Al4GeS7 (#31) was studied in r²SCAN, where its vibrational free energy (50 K) equals 48 meV/atom, its vibrational free energy (100 K) equals 45 meV/atom, its vibrational free energy (200 K) equals 30 meV/atom, its vibrational free energy (298 K) equals 6 meV/atom, its vibrational free energy (600 K) equals -106 meV/atom and its vibrational free energy (1000 K) equals -312 meV/atom.
Hf3PdAu2Al3 (#189) was studied in r²SCAN, where its colour CIELAB (L*) equals 76, its colour CIELAB (a*) equals 2, its colour CIELAB (b*) equals -2 and its colour CIELAB (C*) equals 3.
The (0 0 1) facet of Te3SeO8 (#2) (terminated by O over Se) was studied in r2SCAN+rVV10, where its outer atoms move out from slab middle (O) equals -0.04 Å.
Within r2SCAN + spin-orbit coupling, conduction electrons in MgHgSi2P4 (#82) is found to have a highest power factor over relaxation time (with a coefficient of at least 100 microvolt per K, 300 K) of 6.3 ×10¹⁰ W/(m K² s).